Q: What does LDA give for CoFe2Ni2Pd3 (Pmmm)?
A: The unit-cell volume is 95.77 Å³ and the number of formula units Z is 1.

Task: estimate the r2SCAN result for AlPtTi (P6_3/mmc).
Answer: cell volume V 91.86 Å³, number of atoms in the cell 6 and volume per atom 15.31 Å³

Task: estimate the r2SCAN result for AgCa8Rh2 (Cm).
Answer: conventional cell volume (22 atoms) 667.5 Å³ and volume per atom 30.34 Å³

Task: estimate the MACE-MPA-0 (machine-learned potential) result for Ag5AsS4 (Cmc2_1).
Answer: conventional cell volume 876.3 Å³ and number of formula units Z 4

Task: estimate the PBEsol result for FeZn6 (Fm-3m).
Answer: unit-cell volume (Z = 4) 393.4 Å³

Task: estimate the HSE06 result for AgSbTe2 (silver antimony telluride) (Cmmm).
Answer: conventional cell volume 222.5 Å³ and number of atoms in the cell 8

Task: estimate the PBE result for HfLa2N2O2 (I4/mmm).
Answer: conventional cell volume (14 atoms) 221.2 Å³ and volume per atom 15.80 Å³

Task: estimate the PBEsol result for CGeSnV (P3m1) (remark: not the ground state).
Answer: conventional cell volume (4 atoms) 70.78 Å³

Q: What does r2SCAN give for As13Co4Zr12 (P-3m1)?
A: The unit-cell volume is 548.1 Å³ and the number of atoms in the cell is 29.

Task: estimate the PBE result for PPdU (P6_3/mmc).
Answer: unit cell volume 114.4 Å³ and number of atoms in the cell 6

Task: estimate the PET-MAD-S 1.6 (machine-learned potential) result for CuTa (R-3m).
Answer: volume of the conventional unit cell (hexagonal axes, 6 atoms) 91.32 Å³

Q: What does r2SCAN give for Al3GaLa (I4mm)?
A: The cell volume (Z = 2) is 207.0 Å³ and the volume per atom is 20.70 Å³.

Task: estimate the HSEsol result for CuKSn2Te3 (P6_3mc).
Answer: volume of the unit cell 425.9 Å³ and number of atoms in the cell 14

Q: What does PBE+D3(BJ) give for H2HfO6Sb2 (P-3m1)?
A: The unit cell volume (11 atoms) is 168.6 Å³.

Q: What does HSE06 give for Cl3Pb (Fm-3m)?
A: The cell volume V is 1242 Å³ and the number of atoms in the cell is 32.

Task: estimate the WC result for Hg3Mg2Te5 (I-4m2).
Answer: cell volume V (20 atoms) 674.1 Å³